We ran r2SCAN on Nd2HfS5 (#62) and found that its electron effective mass along the b axis is 0.50 m_e, its conduction-band effective mass along a is 0.69 m_e and its effective electron mass in the c direction is 0.75 m_e.
When La2SnO4 (#4) is calculated with r2SCAN+rVV10, the volume is 17.4 A^3/atom.
When a germanium dopant on a carbon site in 4H-silicon carbide (2b position, fractional coordinates 1/3, 2/3, 0.44) is calculated with r2SCAN with HSE06 band edges (remark: further charges may be stable), the number of unpaired electrons in the +1 charge state is 1 and the number of unpaired electrons in the 0 charge state is 0.00.
When ordered HgSe0.75Te0.25 (#8) (same cell size and shape as Cd4Se3Te) is calculated with HSE06, the calculated electronic band gap is 0.00 eV.
We ran HSE06 on a sulfur dopant on a bromine site (site 1 of 3) in CsInBr3 (#2) (1 out of 18) and found that its calculated E_LUMO − E_HOMO is 1.344 eV, its net spin magnetic moment per cell is 1 μ_B and its maximum spin magnetic moment on a single atom is 0.295 μ_B.
We ran r2SCAN+rVV10 on the (010) surface of Sr2GaAsSe5 (Cmc21) (ending in AsSe over Se, from the bulk band edges) and found that its surface IP is 5.80 eV.
We ran r2SCAN+rVV10 on Sr2MgBi2 (#36) and found that its bulk elastic modulus is 31 GPa.
We ran r2SCAN+U on LiScVCl6 (#163) and found that its mean Bader charge on lithium atoms is 0.93 e, its mean Bader charge on scandium atoms is 2.02 e, its mean Bader charge on vanadium atoms is 1.46 e and its mean Bader charge on chlorine atoms is -0.73 e.
We ran r2SCAN on Ag3MgF6 (P21/c) and found that its energy separation between the spin-up and spin-down valence band maxima is 0.04 eV and its opposite-spin conduction band edge above the CBM is 1.92 eV.
We ran HSEsol on AuCu2SbS4 (I-42m) and found that its Hill shear modulus is 14.15 GPa, its modulus of elasticity (Hill average) is 40.07 GPa, its stiffness matrix element C11 is 100.9 GPa, its stiffness matrix element C12 is 70.50 GPa, its stiffness matrix element C13 is 67.97 GPa and its stiffness matrix element C33 is 99.39 GPa.
We ran r2SCAN+rVV10 on RbBiSeS (#160) and found that its convex hull distance ΔE_hull is 22 meV/atom, its crystal binding energy relative to isolated atoms is 3.19 eV atom⁻¹, its mass density is 5.60 g/cm3 and its ΔE_f with SOC is -0.822 eV atom⁻¹.
We ran r2SCAN on SrLaCu10 (#47) and found that its average QTAIM atomic volume of Sr is 17.5 Å^3, its average QTAIM atomic volume of La is 20.9 Å^3 and its average QTAIM atomic volume of Cu is 14.9 Å^3.